Within HSE, an O vacancy defect (VO) in amorphous ZrAlO (atomic ratio Zr:Al:O = 18.2:18.2:63.6) (average over sites) (remark: this method failed its lab check; a learned potential made the glass) is found to have an Anderson effective correlation energy U for the +1 charge state of 0.01 eV, an Anderson effective correlation energy U for the 0 charge state of 0.74 eV and an Anderson effective correlation energy U for the -1 charge state of 0.07 eV.
O vacancy in amorphous ZnSnO3 (mean over sites) was studied in HSE (remark: this method failed its lab check; a learned potential made the glass), where its Anderson effective correlation energy U for the +1 charge state equals -0.53 eV.